## CaHfRu6B4 (space group Pmmm)
r²SCAN results
plasma frequency: 3.95 eV
root-mean-square Fermi velocity: 3.66 ×10⁵ m/s
electrical resistivity times electron MFP: 13.4 ×10⁻¹⁶ Ω m²
minimum plasma frequency: 2.90 eV
ω_p,max: 5.30 eV
resistivity × MFP along the best axis: 8.48 ×10⁻¹⁶ Ω m²

## RuCuZn2 (space group Fm-3m, cubic)
r²SCAN results
plasma frequency: 5.13 eV
root-mean-square Fermi velocity: 7.20 ×10⁵ m/s
electrical resistivity times electron MFP: 13.6 ×10⁻¹⁶ Ω m²

## Co2FeAl (space group P4/mmm, tetragonal)
r²SCAN results
plasma frequency: 5.30 eV
root-mean-square Fermi velocity: 7.51 ×10⁵ m/s
electrical resistivity times electron MFP: 13.6 ×10⁻¹⁶ Ω m²
minimum plasma frequency: 5.22 eV
ω_p,max: 5.45 eV
resistivity × MFP along the best axis: 13.4 ×10⁻¹⁶ Ω m²

## LaNiRh2B (space group P4/mmm)
r²SCAN results
plasma frequency: 2.89 eV
root-mean-square Fermi velocity: 5.97 ×10⁵ m/s
electrical resistivity times electron MFP: 39.1 ×10⁻¹⁶ Ω m²
minimum plasma frequency: 2.26 eV
ω_p,max: 3.15 eV
resistivity × MFP along the best axis: 33.4 ×10⁻¹⁶ Ω m²

## Ca5C4S (space group Cm, monoclinic)
r²SCAN results
plasma frequency: 1.60 eV
root-mean-square Fermi velocity: 2.46 ×10⁵ m/s
electrical resistivity times electron MFP: 50.8 ×10⁻¹⁶ Ω m²
minimum plasma frequency: 0.86 eV
ω_p,max: 1.87 eV
resistivity × MFP along the best axis: 36.5 ×10⁻¹⁶ Ω m²

## Sr2Ni3PdGe4 (space group P-4m2, tetragonal)
r²SCAN results
plasma frequency: 4.61 eV
root-mean-square Fermi velocity: 5.30 ×10⁵ m/s
electrical resistivity times electron MFP: 12.6 ×10⁻¹⁶ Ω m²
minimum plasma frequency: 3.11 eV
ω_p,max: 5.20 eV
resistivity × MFP along the best axis: 9.57 ×10⁻¹⁶ Ω m²

## URu2Zn (space group P4/mmm, tetragonal)
r²SCAN results
plasma frequency: 3.61 eV
root-mean-square Fermi velocity: 4.05 ×10⁵ m/s
electrical resistivity times electron MFP: 17.9 ×10⁻¹⁶ Ω m²
minimum plasma frequency: 3.07 eV
ω_p,max: 4.48 eV
resistivity × MFP along the best axis: 11.8 ×10⁻¹⁶ Ω m²

## BaNiZr2N4 (space group Cmcm, orthorhombic)
r²SCAN results
plasma frequency: 1.77 eV
root-mean-square Fermi velocity: 3.63 ×10⁵ m/s
electrical resistivity times electron MFP: 57.9 ×10⁻¹⁶ Ω m²
minimum plasma frequency: 0.71 eV
ω_p,max: 2.88 eV
resistivity × MFP along the best axis: 22.6 ×10⁻¹⁶ Ω m²

## Hf3Mo3AsP2 (space group P-62m, hexagonal)
r²SCAN results
plasma frequency: 2.32 eV
root-mean-square Fermi velocity: 2.92 ×10⁵ m/s
electrical resistivity times electron MFP: 29.6 ×10⁻¹⁶ Ω m²
minimum plasma frequency: 1.90 eV
ω_p,max: 3.00 eV
resistivity × MFP along the best axis: 18.0 ×10⁻¹⁶ Ω m²

## Y3Zn3Ga8 (space group Immm, orthorhombic)
r²SCAN results
plasma frequency: 4.23 eV
root-mean-square Fermi velocity: 6.28 ×10⁵ m/s
electrical resistivity times electron MFP: 18.9 ×10⁻¹⁶ Ω m²
minimum plasma frequency: 3.93 eV
ω_p,max: 4.56 eV
resistivity × MFP along the best axis: 16.3 ×10⁻¹⁶ Ω m²

## Y3Cu4Al2 (space group C2/m, monoclinic)
r²SCAN results
plasma frequency: 3.76 eV
root-mean-square Fermi velocity: 4.02 ×10⁵ m/s
electrical resistivity times electron MFP: 15.4 ×10⁻¹⁶ Ω m²
minimum plasma frequency: 2.94 eV
ω_p,max: 4.55 eV
resistivity × MFP along the best axis: 11.3 ×10⁻¹⁶ Ω m²

## Tb4SiBr6 (space group Pbam, orthorhombic)
r2SCAN+rVV10 results
plasma frequency: 1.89 eV
root-mean-square Fermi velocity: 3.97 ×10⁵ m/s
electrical resistivity times electron MFP: 57.4 ×10⁻¹⁶ Ω m²
minimum plasma frequency: 0.40 eV
ω_p,max: 3.22 eV
resistivity × MFP along the best axis: 20.0 ×10⁻¹⁶ Ω m²

## RhPtAu2Bi6 (space group P21/c, monoclinic)
r2SCAN+rVV10 results
plasma frequency: 3.44 eV
root-mean-square Fermi velocity: 4.80 ×10⁵ m/s
electrical resistivity times electron MFP: 21.4 ×10⁻¹⁶ Ω m²
minimum plasma frequency: 3.21 eV
ω_p,max: 3.73 eV
resistivity × MFP along the best axis: 18.8 ×10⁻¹⁶ Ω m²

## LaZrPd2 (space group P4/mmm)
r²SCAN results
plasma frequency: 4.88 eV
root-mean-square Fermi velocity: 4.74 ×10⁵ m/s
electrical resistivity times electron MFP: 10.9 ×10⁻¹⁶ Ω m²
minimum plasma frequency: 3.83 eV
ω_p,max: 5.32 eV
resistivity × MFP along the best axis: 9.42 ×10⁻¹⁶ Ω m²

## Sr4MnFe3O12 (space group Im-3m, cubic)
r2SCAN+U results
plasma frequency: 2.80 eV
root-mean-square Fermi velocity: 4.73 ×10⁵ m/s
electrical resistivity times electron MFP: 34.5 ×10⁻¹⁶ Ω m²
degree of spin polarization of the current: 97 %

## Mg2Pd5Zn5 (space group C2/m, monoclinic)
r²SCAN results
plasma frequency: 5.87 eV
root-mean-square Fermi velocity: 8.44 ×10⁵ m/s
electrical resistivity times electron MFP: 12.8 ×10⁻¹⁶ Ω m²
minimum plasma frequency: 5.02 eV
ω_p,max: 6.44 eV
resistivity × MFP along the best axis: 10.4 ×10⁻¹⁶ Ω m²

## MgAu3Ge (space group P-1)
r²SCAN results
plasma frequency: 5.54 eV
root-mean-square Fermi velocity: 9.77 ×10⁵ m/s
electrical resistivity times electron MFP: 16.8 ×10⁻¹⁶ Ω m²
minimum plasma frequency: 4.00 eV
ω_p,max: 7.16 eV
resistivity × MFP along the best axis: 10.9 ×10⁻¹⁶ Ω m²

## La4In2O (space group I4/mmm)
r²SCAN results
plasma frequency: 1.60 eV
root-mean-square Fermi velocity: 2.87 ×10⁵ m/s
electrical resistivity times electron MFP: 59.5 ×10⁻¹⁶ Ω m²
minimum plasma frequency: 1.51 eV
ω_p,max: 1.76 eV
resistivity × MFP along the best axis: 50.1 ×10⁻¹⁶ Ω m²

## CaNi2Sn (space group Pmma, orthorhombic)
r²SCAN results
plasma frequency: 4.09 eV
root-mean-square Fermi velocity: 3.77 ×10⁵ m/s
electrical resistivity times electron MFP: 12.5 ×10⁻¹⁶ Ω m²
minimum plasma frequency: 3.95 eV
ω_p,max: 4.28 eV
resistivity × MFP along the best axis: 10.4 ×10⁻¹⁶ Ω m²

## Y4PdZn2Al (space group R-3m, rhombohedral)
r²SCAN results
plasma frequency: 3.45 eV
root-mean-square Fermi velocity: 4.34 ×10⁵ m/s
electrical resistivity times electron MFP: 19.2 ×10⁻¹⁶ Ω m²
minimum plasma frequency: 3.33 eV
ω_p,max: 3.51 eV
resistivity × MFP along the best axis: 18.2 ×10⁻¹⁶ Ω m²

## SrIn5Ga (space group P4/mmm, tetragonal)
r²SCAN results
plasma frequency: 5.92 eV
root-mean-square Fermi velocity: 10.7 ×10⁵ m/s
electrical resistivity times electron MFP: 16.0 ×10⁻¹⁶ Ω m²
minimum plasma frequency: 5.73 eV
ω_p,max: 6.01 eV
resistivity × MFP along the best axis: 15.6 ×10⁻¹⁶ Ω m²

## MoRh2Ir (space group Cmcm, orthorhombic)
r²SCAN results
plasma frequency: 5.12 eV
root-mean-square Fermi velocity: 4.43 ×10⁵ m/s
electrical resistivity times electron MFP: 9.01 ×10⁻¹⁶ Ω m²
minimum plasma frequency: 4.75 eV
ω_p,max: 5.34 eV
resistivity × MFP along the best axis: 7.89 ×10⁻¹⁶ Ω m²

## Pd3Ga (space group Cmcm, orthorhombic)
r²SCAN results
plasma frequency: 5.62 eV
root-mean-square Fermi velocity: 6.59 ×10⁵ m/s
electrical resistivity times electron MFP: 10.9 ×10⁻¹⁶ Ω m²
minimum plasma frequency: 4.95 eV
ω_p,max: 6.28 eV
resistivity × MFP along the best axis: 7.91 ×10⁻¹⁶ Ω m²

## Sr6IrPd (space group C2/m)
r2SCAN+rVV10 results
plasma frequency: 2.30 eV
root-mean-square Fermi velocity: 3.85 ×10⁵ m/s
electrical resistivity times electron MFP: 38.9 ×10⁻¹⁶ Ω m²
minimum plasma frequency: 1.98 eV
ω_p,max: 2.53 eV
resistivity × MFP along the best axis: 31.4 ×10⁻¹⁶ Ω m²